Computed values

## Nb$_{4}$Rh$_{4}$AsP$_{3}$ (space group No. 6)
PBEsol results
volume of the unit cell: 170.8 Å³
number of formula units Z: 1

## hcp iron (space group No. 194)
PBEsol results
volume of the unit cell (2 atoms): 19.63 Å³

## Y7Te8Br5 (space group Cm)
r2SCAN+rVV10 results
volume of the unit cell (40 atoms): 1505 Å³

## NiTh$_{2}$S$_{4}$ (space group No. 4)
r2SCAN results
volume of the unit cell (Z = 2): 301.6 Å³